At the r2SCAN level, AgMg2AlS4 (I-42m) shows a unit cell volume of 351.7 Å³ and a number of atoms in the cell of 16.

At the HSE06 level, La$_{2}$Mo$_{2}$O$_{9}$ (No. 1) shows a volume of the conventional unit cell (Z = 2) of 372.6 Å³ and a volume per atom of 14.33 Å³.

At the r2SCAN level, CCoFeSi$_{2}$Y$_{2}$ (No. 8) shows a volume of the unit cell (Z = 2) of 213.2 Å³.

At the PBEsol level, LaO$_{4}$Ta (No. 13) shows a cell volume of 162.7 Å³ and a number of atoms in the cell of 12.

According to r2SCAN, CaO$_{7}$Rb (No. 6) has a cell volume (9 atoms) of 130.9 Å³ and a volume per atom of 14.54 Å³.

At the PBEsol level, TiTa2MoAl8 (Imm2) shows a volume of the unit cell of 372.3 Å³ and a number of atoms in the cell of 24.

At the PBEsol level, cubic C1 Mn3 Mo3 (Fd-3m, No. 227) shows a unit cell volume of 1325 Å³, a number of atoms in the cell of 112 and a volume per atom of 11.83 Å³.

According to r²SCAN+rVV10, Ca$_{3}$I$_{2}$LaS$_{3}$Se$_{2}$Y$_{2}$ (No. 160) has a cell volume (hexagonal axes, Z = 3) of 1040 Å³.

According to r²SCAN+rVV10, AgSb$_{2}$TaTe$_{6}$ (No. 1) has a unit cell volume of 1193 Å³, a number of atoms in the cell of 40 and a volume per atom of 29.83 Å³.

At the r2SCAN level, AlGaS$_{2}$SeTeZn (No. 1) shows a cell volume of 169.9 Å³, a number of formula units Z of 1 and a volume per atom of 24.27 Å³.

At the LAK level, Cu$_{2}$SnZr (No. 194) shows a cell volume of 141.0 Å³, a number of atoms in the cell of 8 and a volume per atom of 17.62 Å³.

At the r2SCAN level, RbCu2Si (P-6m2) shows a conventional cell volume of 93.68 Å³ and a number of atoms in the cell of 4.

At the LAK level, CaMgSi (No. 62) shows a unit-cell volume of 270.6 Å³ and a number of formula units Z of 4.

At the PET-OMat-S (machine-learned potential) level, Al$_{2}$CoNi$_{2}$Ti (No. 38) shows a unit-cell volume (12 atoms) of 151.6 Å³.

According to r2SCAN, PbFCl-type ClOPr (No. 129) has a unit cell volume of 114.7 Å³, a number of atoms in the cell of 6 and a volume per atom of 19.11 Å³.

According to r2SCAN, PdRuF6 (R-3) has a volume of the conventional unit cell (hexagonal axes, 24 atoms) of 314.6 Å³ and a volume per atom of 13.11 Å³.

According to HSE06, Br$_{4}$CsH$_{2}$K (No. 97) has a unit cell volume of 528.2 Å³ and a number of formula units Z of 2.

According to rev-vdW-DF2, C$_{3}$GePb$_{4}$ (No. 38) has a cell volume (Z = 2) of 371.9 Å³ and a volume per atom of 23.25 Å³.

At the rev-vdW-DF2 level, Ge$_{4}$Se$_{3}$Te (No. 6) shows a volume of the unit cell (8 atoms) of 199.0 Å³.

According to PET-OMat-S (machine-learned potential), SrCaZn2Cl8 (I-4) has a conventional cell volume (24 atoms) of 606.0 Å³.

According to r2SCAN, GaSbF6 (C2/m) has a unit cell volume (Z = 2) of 247.0 Å³.

According to r2SCAN, Ac$_{2}$BaO$_{8}$Si$_{2}$ (No. 148) has a unit cell volume (hexagonal axes) of 546.8 Å³ and a number of formula units Z of 3.

According to PET-OMat-S (machine-learned potential), Al$_{2}$In$_{3}$PSb$_{4}$ (No. 160) has a volume of the unit cell (hexagonal axes) of 955.2 Å³, a number of formula units Z of 3 and a volume per atom of 31.84 Å³.

According to r²SCANh, AgPH2S (P2) has a unit cell volume (Z = 4) of 356.8 Å³.